DFT results

crystal	symmetry	case	theory	remark	E_f [eV per atom]	measured
lanthanum diphosphide	Fm3̄m	-	rSCAN	-	-0.38	-
Ba₂Mg₂Ga	C2/c	-	r²SCAN	-	-0.21	-
Zr4Nb2C3Sb3	C2/c	-	r²SCAN	-	-0.77	-
Na₂LaInI₆	R3	-	r2SCAN+rVV10	-	-1.34	-
Ca2La3Pt2	C2/m	-	r²SCAN	-	-0.75	-
C₂₈H₂₈N₂NiO₂S₄	P1̄	-	r2SCAN+rVV10	-	-0.08	-
HgNbCl₄	P4/mcc	-	r2SCAN+rVV10	-	-1.26	-
Tm₆FeSb₂	P6̄2m	-	r2SCAN+rVV10	-	-0.65	-
Cd₆ZnTe₇	R3m	-	r2SCAN+rVV10	-	-0.50	-
TiIr2In	I4/mmm	-	vdW-DF-cx	doubtful: it includes the strain energy of another functional's geometry	-0.58	-
LiPd₂Sb	Fm3̄m	-	HSE	-	-0.79	-
Co₂InAg₃Cu₄	Amm2	-	WC	doubtful: it includes the strain energy of another functional's geometry	0.17	-
ScPt₅Si	P4/mmm	-	r²SCAN	-	-1.02	-
LaIrPdGa₂	P4/nmm	-	GGA-PBEsol	-	-0.76	-
SrMgMnPt₂	I4̄m2	-	r²SCAN	not the ground state	-0.78	-
MgRuPdIn	F4̄3m	-	MS2	doubtful: it includes the strain energy of another functional's geometry	-0.33	-
NaLiPaBr6	P-31c	-	r2SCAN+rVV10	-	-1.73	-
SrSnB₂S₆	R3̄	-	r²SCAN	-	-0.83	-
Au2Cd3	P-3m1	-	r2SCAN+rVV10	-	-0.20	-
ordered Zn₀.₅Hg₀.₅S	P2₁/m	-	HSE	doubtful: it includes the strain energy of another functional's geometry	-0.46	-
Co₂Sb₂O₅	C2/c	-	r2SCAN+U+rVV10	-	-1.28	-
cupric oxide	C2/c	-	r2SCAN+U	-	-0.77	CuO (monoclinic, C2/c): formation enthalpy -157.3 kJ/mol
Sr₀.₉₁₇Ca₀.₀₈₃Ta₂O₆	Pnma	randomly substituted solid solution	r²SCAN	-	-3.29	-
tin(II) chloride phosphate	Ama2	-	r²SCAN	-	-1.84	-
Mg₄La₃Sc	P4/mmm	-	r²SCAN	-	-0.09	-
Nb₃AsS₃	P6₃/m	-	r2SCAN+rVV10	-	-1.13	-
Hf2Ni3Sn2	R3m	-	r²SCAN	-	-0.52	-
CaZnGe	F-43m	-	r²SCAN	-	-0.42	-
Y₂Zr₃Pt₆Sb₆	Cm	-	r²SCAN	-	-1.12	-
VMoSe3Te	P3m1	-	LDA	doubtful: it includes the strain energy of another functional's geometry	-0.57	-
osmium tetroxide	C2/c	-	MACE-MPA-0 (a learned potential that was trained on PBE), at its own relaxed structure and not DFT's	-	-0.91	formation enthalpy -394.1 kJ/mol
C₃H₉BF₃P	P2₁/m	-	r2SCAN+rVV10	-	-0.91	-